Simulation summary

At the r²SCAN level, Y3Ni in Cmcm shows a maximum atomic magnetic moment μ_max of 0.13 Bohr magnetons, a net magnetization of 0.13 T, a magnitude of the spin polarisation P at the Fermi energy of 18 % and an E(lowest non-FM order) − E(FM) of 18 meV per magnetic atom.